- CrVO4-type TiPO4 (Cmcm): DFT-r2SCAN unit-cell volume (24 atoms) 267.4 Å³, volume per atom 11.14 Å³
- Ge2SbTe2Se (Pm): rVV10 unit-cell volume (Z = 2) 361.6 Å³
- CaTaO2N (calcium tantalum oxynitride) (Pna21): DFT-r2SCAN unit-cell volume 246.0 Å³, number of formula units Z 4
- VP2 (vanadium diphosphide) (P6/mmm): SevenNet-l3i5 (machine-learned potential) unit-cell volume 37.03 Å³, number of atoms in the cell 3, volume per atom 12.34 Å³